r2SCAN+rVV10 predicts that glassy 42.9Ga2O3–57.1SnO2 (mol%) (remark: a learned potential made the glass; this method failed its lab check; its conductivities tend to be low) has an Allen–Feldman thermal conductivity κ_AF at T = 600 K of 0.976 W/mK.